Compound  Space group  Theory  Magnetic moment [μB/formula unit]
Fe1 Ga1 Y2  P4/mmm, No. 123  r2SCAN meta-GGA  0.00